ordered Ga₀.₅Al₁.₅O₃ (space group #31) was studied in r²SCAN, where its mass density equals 4.27 g/cm^3, its energy above the lowest-energy combination of other phases equals 18 meV per atom and its cohesive energy E_c equals 6.05 eV per atom. Within PBEsol, ordered In₀.₅AlGa₀.₅O₃ (space group #146) is found to have a mass density of 5.720 g/cm^3, an avg. NN distance r_NN of 1.911 Å, a unit-cell parameter a of 5.022 Å, a unit-cell parameter c of 13.34 Å, a mean separation ⟨d⟩ between gallium and its 6 closest neighbors of 2.015 Å and a mean separation ⟨d⟩ between aluminum and its 6 closest neighbors of 1.935 Å. Within r2SCAN+rVV10, the titanium manganese arsenide TiMnAs (space group #189) is found to have a mass density of 6.78 g/cm^3, an energy above the lowest-energy combination of other phases of 25 meV per atom and a cohesive energy E_c of 4.58 eV per atom. the cesium barium fluoride CsBaF₃ (space group #63) was studied in r²SCAN, where its mass density equals 4.49 g/cm^3, its energy above the lowest-energy combination of other phases equals 82 meV per atom and its cohesive energy E_c equals 4.64 eV per atom. Within r²SCAN, the calcium europium oxide Ca₃EuO₄ (space group #221) is found to have a mass density of 4.82 g/cm^3, an energy above the lowest-energy combination of other phases of 43 meV per atom, a cohesive energy E_c of 5.60 eV per atom and a total density of states (TDOS) at E_F of 0.18 per eV per atom. Within r²SCAN, the La-Au-Sn compound LaAuSn (space group #194) is found to have a mass density of 9.35 g/cm^3, an energy above the lowest-energy combination of other phases of 18 meV per atom, a cohesive energy E_c of 4.48 eV per atom and a total density of states (TDOS) at E_F of 0.23 per eV per atom. Within r²SCAN, pyrochlore thulium stannate is found to have a mass density of 8.37 g/cm^3 and an energy above the lowest-energy combination of other phases of -32 meV per atom. the strontium calcium tin selenide Sr₂CaSnSe₄ (space group #123) was studied in r²SCAN, where its mass density equals 4.66 g/cm^3, its energy above the lowest-energy combination of other phases equals 29 meV per atom and its cohesive energy E_c equals 4.23 eV per atom. the holmium lutetium sulfide HoLuS₃ (space group #146) was studied in r2SCAN+rVV10, where its mass density equals 5.79 g/cm^3 and its energy above the lowest-energy combination of other phases equals 30 meV per atom. the lead palladium bromide Pb₂PdBr₆ (space group #14) was studied in r2SCAN+rVV10, where its mass density equals 6.35 g/cm^3 and its cohesive energy E_c equals 3.01 eV per atom. Within PBE, MoLiON (space group #186) is found to have a mass density of 5.87 g/cm^3, an energy above the lowest-energy combination of other phases of -89 meV per atom and a cohesive energy E_c of 5.45 eV per atom. potassium lutetium tetrafluoride (space group #11) was studied in r²SCAN, where its mass density equals 5.94 g/cm^3, its energy above the lowest-energy combination of other phases equals 38 meV per atom and its cohesive energy E_c equals 5.38 eV per atom. Measurements on KLuF4 (phase not stated) find a density of 5.2 g/cm³. LuTiO3 (space group R32) was studied in r²SCAN, where its mass density equals 7.41 g/cm^3, its energy above the lowest-energy combination of other phases equals 112 meV per atom and its cohesive energy E_c equals 6.92 eV per atom. Within r²SCAN, NaLaMgH6 (space group P3) is found to have a mass density of 3.20 g/cm^3, an energy above the lowest-energy combination of other phases of 24 meV per atom and a cohesive energy E_c of 2.75 eV per atom. Within PBEsol, NaLi2AlH6 (space group P-3) is found to have a mass density of 1.20 g/cm^3. Within r²SCAN, AlBaBO₄ (space group #159) is found to have a mass density of 4.47 g/cm^3, an energy above the lowest-energy combination of other phases of 29 meV per atom and a cohesive energy E_c of 6.40 eV per atom. Within PBEsol, Ti (space group P6/mmm) is found to have a mass density of 4.849 g/cm^3, an avg. NN distance r_NN of 2.666 Å, a unit-cell parameter a of 4.507 Å, a unit-cell parameter c of 2.795 Å and a closest interatomic contact involving titanium of 2.602 Å. As measured, Ti (P6/mmm) has a = 4.625, c = 2.813 Å (ω, hexagonal, 298 K). As measured, Ti (P63/mmc) has a density of 4.5 g/cm³ (wire). Within r2SCAN+U, the manganese molybdenum oxide MnMo₂O₄ (space group #166) is found to have a mass density of 5.88 g/cm^3 and an energy above the lowest-energy combination of other phases of -40 meV per atom. Within r²SCAN, the gadolinium manganese carbide GdMnC₂ (space group #38) is found to have a mass density of 7.50 g/cm^3, an energy above the lowest-energy combination of other phases of -32 meV per atom, a cohesive energy E_c of 5.95 eV per atom and a total density of states (TDOS) at E_F of 0.28 per eV per atom. Within r²SCAN, KNbO2(OH)2 (space group Ama2) is found to have a mass density of 3.76 g/cm^3, an energy above the lowest-energy combination of other phases of 30 meV per atom and a cohesive energy E_c of 5.01 eV per atom. Co2BeSi (space group Fm-3m) was studied in r²SCAN, where its mass density equals 6.85 g/cm^3, its energy above the lowest-energy combination of other phases equals -53 meV per atom, its cohesive energy E_c equals 4.98 eV per atom and its total density of states (TDOS) at E_F equals 0.28 per eV per atom. Within PBE, the lutetium cobalt boride LuCoB₂ (space group #62) is found to have a mass density of 9.70 g/cm^3, an energy above the lowest-energy combination of other phases of 33 meV per atom, a cohesive energy E_c of 6.01 eV per atom and a total density of states (TDOS) at E_F of 0.27 per eV per atom. Within r2SCAN+rVV10, TaBa₂SbO₆ (space group #225) is found to have a mass density of 7.31 g/cm^3, an energy above the lowest-energy combination of other phases of 119 meV per atom and a cohesive energy E_c of 6.05 eV per atom. Within r²SCAN, ScIO₆Se (space group #143) is found to have a mass density of 4.12 g/cm^3, an energy above the lowest-energy combination of other phases of 50 meV per atom and a cohesive energy E_c of 4.20 eV per atom.